Simulation summary

Formula	Theory	Minimum interfacial distance [angstrom]	Potential step due to the interface dipole [eV]
Pt(110) (Fm-3m)/In$_{2}$Ge$_{2}$O$_{7}$(110) (C2/m) junction	r2SCAN+rVV10	2.10	-0.16
HfRu(111) (Pm-3m)/CdCl$_{2}$(0001) (R-3m) junction	r2SCAN+rVV10	2.48	-0.250